compound & symmetry & theory & result \\
\hline
KFe$_{2}$SbO$_{6}$ & R-3 & r2SCAN+U & volume of the unit cell (hexagonal axes) 462.9 Å³; number of formula units Z 3 \\
CaLa$_{2}$MgAl$_{2}$ & Amm2 & DFT (r2SCAN) & volume of the unit cell 369.6 Å³; number of atoms in the cell 12 \\